Computed values

| compound | space group | case | theory | work function Φ [eV] |
|---|---|---|---|---|
| Ta3SiN | Cmcm | (001) surface, Ta-terminated, with N beneath | DFT (r2SCAN) | 3.9 |
| Pd5AlGe | P4/mmm | (100) surface, Pd3Ge-terminated, with Pd2Al beneath | DFT (r2SCAN) | 4.8 |
| W3Mo | Fm-3m | (331) surface | DFT (r2SCAN) | 4.4 |
| Li2Ca | Fd-3m | (110) surface, LiCa-terminated, with Li beneath | DFT (r2SCAN) | 2.9 |